Computed values

compound	space group	system	method	result
La2MoO6	I-42m	-	r²SCAN	phonon frequency ω of the mode with the highest Raman intensity 954 cm-1; percentage contribution of the strongest mode to the total integrated Raman intensity 30; Raman scattering efficiency S of the strongest mode 290 ×10⁻⁹ per cm per sr; Raman efficiency summed over all modes 990 ×10⁻⁹ per cm per sr; average electronic dielectric constant 3.87
Sr2GdCu2RuO8	P4/mbm	-	r2SCAN+U	principal component of the electric field gradient at the strontium site 1.44 ×10²¹ V/m²; EFG asymmetry (Sr) 0.44; Sr quadrupolar coupling magnitude 10.6 MHz; maximum strontium nuclear quadrupole resonance (NQR) frequency 1.74 MHz; principal component of the electric field gradient at the gadolinium site -7.29 ×10²¹ V/m²; EFG asymmetry (Gd) 0.20
ZrTiCu	P4/nmm	-	r²SCAN	bulk modulus B0 122 GPa
CrNi5C2N2	Cm	under an applied pressure of 6 GPa	LDA	D(E) averaged from about 0.2 eV below to about 0.2 eV above EF 0.581 states/eV per atom
D022 VNi3	-	uniaxial strain ∥ [001]: +0.8%	PBEsol	lowest zone-centre optic mode frequency (negative when imaginary) 212.0 cm-1
VSb2O5	Pnma	-	r2SCAN+U	bulk modulus B0 27 GPa
Fe2Pt	Immm	-	r²SCAN	interband contribution to ε2 at 3 eV 15; interband contribution to ε2 at 5 eV 6.9
BaGdCuO2(BO3)	P4bm	-	r2SCAN+U	Curie-Weiss temperature θCW -13 K